First-principles data

| Formula | Symmetry | Theory | Result |
|---|---|---|---|
| Ni (nickel) | - | r²SCAN | unit cell volume 42.00 Å³; number of atoms in the cell 4 |
| HfNi3Si4 | Pm | GGA-PBEsol | unit cell volume (Z = 1) 108.5 Å³ |
| K2Ca(CO3)2 | R-3m | B3LYP | unit cell volume (hexagonal axes) 473.2 Å³; number of atoms in the cell 33 |
| YSc3InN5 | Imm2 | PET-OMAD-S (machine-learned potential) | unit cell volume (Z = 2) 241.3 Å³ |
| BaNi2P4 | Immm | r²SCAN | unit cell volume (14 atoms) 245.7 Å³ |
| K2PbCuCl6 | Fm-3m | GGA-PBEsol | unit cell volume 1069 Å³; number of atoms in the cell 40 |
| LiFeSb2O7 | Pnna | r2SCAN+U | unit cell volume (44 atoms) 477.8 Å³ |
| CdMg3S2Se2 | Cmm2 | AM05 | unit cell volume 405.8 Å³; number of formula units Z 2 |
| Ti5Fe4Ga | P4/mmm | GGA-PBEsol | unit cell volume 129.8 Å³; number of formula units Z 1; volume per atom 12.98 Å³ |
| HgGeS | P2_1/m | HSE06 | unit cell volume (6 atoms) 161.6 Å³; volume per atom 26.94 Å³ |
| Cs2HfCl2F4 | C2/m | r2SCAN+rVV10 | unit cell volume (Z = 2) 427.3 Å³; volume per atom 23.74 Å³ |
| Li4CaSc3 | Cmmm | HSE06 | unit cell volume 373.6 Å³; number of atoms in the cell 16 |
| TaW2Nb | F-43m | r²SCAN | unit cell volume 268.1 Å³; number of atoms in the cell 16; volume per atom 16.76 Å³ |
| AuMo6Te6 | C2 | r2SCAN+rVV10 | unit cell volume 653.6 Å³; number of atoms in the cell 26 |
| ZnBeF4 (zinc tetrafluoroberyllate) | Cmcm | r²SCAN | unit cell volume 261.8 Å³; number of formula units Z 4 |
| Ti4VS5 | P-6m2 | r²SCAN | unit cell volume 147.9 Å³; number of formula units Z 1; volume per atom 14.79 Å³ |
| NbTi3P2 | I4mm | MS-PBEl | unit cell volume 179.1 Å³; number of atoms in the cell 12 |
| CaNb2O6 (calcium metaniobate) | C2/m | PET-MAD-S 1.6 (machine-learned potential) | unit cell volume (18 atoms) 247.2 Å³; volume per atom 13.74 Å³ |
| AgInI2 | I4/mcm | r²SCAN | unit cell volume 542.6 Å³; number of formula units Z 4 |
| Hf3Ge2 | P4/mbm | GGA-PBEsol | unit cell volume (10 atoms) 184.0 Å³ |
| Zn4STe3 | R3m | HSEsol | unit cell volume (hexagonal axes) 617.0 Å³; number of formula units Z 3 |
| In2Ga2PAs3 | P3m1 | PBEsol+D3(BJ) | unit cell volume (8 atoms) 193.2 Å³ |
| ordered GaP0.5Sb0.5 | P3m1 | PET-MAD-S 1.6 (machine-learned potential) | unit cell volume 97.79 Å³; number of atoms in the cell 4 |
| Rb2Sb2Co2O7 | C2/m | PBE+U | unit cell volume (26 atoms) 520.8 Å³ |
| wurtzite AlSb | P63mc | WC | unit cell volume (Z = 2) 118.1 Å³ |
| Sr2CaWO6 | P2_1/c | revPBE+D3 | unit cell volume (Z = 2) 278.6 Å³ |
| Sc3Zr | P4/mmm | GGA-PBEsol | unit cell volume 92.36 Å³; number of atoms in the cell 4 |
| Mg2PbF6 | P-31m | PET-MAD-S 1.6 (machine-learned potential) | unit cell volume 126.1 Å³; number of formula units Z 1 |
| LaAg5F8 | I-4m2 | r2SCANh | unit cell volume (28 atoms) 427.6 Å³; volume per atom 15.27 Å³ |
| Zr2GeSiO8 | I-4 | MACE-MPA-0 (machine-learned potential) | unit cell volume 253.8 Å³; number of formula units Z 2 |
| Ni2GaS3 | Pnma | r²SCAN | unit cell volume 424.8 Å³; number of formula units Z 4; volume per atom 17.70 Å³ |
| CoAl3 | P4/mmm | GGA-PBEsol | unit cell volume (4 atoms) 55.47 Å³ |